Computed values

tetragonal Y2CuAg3 (P4mm); DFT (r2SCAN); cell volume V (6 atoms): 122.0 Å³
perovskite-type YRh3B (Pm-3m); DFT (r2SCAN); cell volume V: 72.85 Å³; number of formula units Z: 1
Pt2Mo-type VNi2 (Immm); DFT (r2SCAN); cell volume V (Z = 2): 66.77 Å³
monoclinic CaBrCl (calcium bromide chloride) (P2/m); DFT-LDA; cell volume V: 169.5 Å³; number of atoms in the cell: 6
tetragonal FeMoO4Cl (P4/nmm); r2SCAN+U; cell volume V: 237.4 Å³; number of formula units Z: 2; volume per atom: 16.96 Å³
triclinic ZnAl3O5 (P-1); DFT (r2SCAN); cell volume V (Z = 8): 673.9 Å³
cubic perovskite calcium stannate; DFT (PBE); cell volume V: 66.86 Å³; number of formula units Z: 1; volume per atom: 13.37 Å³
hexagonal Hf2ZrAl6 (P6/mmm); DFT (PBEsol); cell volume V (Z = 1): 156.6 Å³
orthorhombic ZnIn2GeN4 (Fmm2); DFT (r2SCAN); cell volume V: 429.7 Å³; number of formula units Z: 4
hexagonal PaBeGa (P63/mmc); DFT (r2SCAN); cell volume V: 108.2 Å³; number of atoms in the cell: 6
cubic ReTe2 (rhenium ditelluride) (Pa-3); r2SCAN+rVV10; cell volume V: 276.1 Å³; number of atoms in the cell: 12; volume per atom: 23.01 Å³
Ti4CoNiCu2 (P4mm); EAM (force field); cell volume V (8 atoms): 116.2 Å³
tetragonal Ca2La4Ge2ON (I4/mmm); PET-OMat-S (machine-learned potential); cell volume V: 481.4 Å³; number of atoms in the cell: 20
Fe2V2O7 (C2/c); hybrid DFT (HSE06); cell volume V (44 atoms): 603.2 Å³
AuIn26As26I (R3m); HSEsol; cell volume V (hexagonal axes, 162 atoms): 4530 Å³
rhombohedral PH3 (phosphine) (R3m); r2SCAN+D4; cell volume V (hexagonal axes): 195.5 Å³; number of formula units Z: 3; volume per atom: 16.29 Å³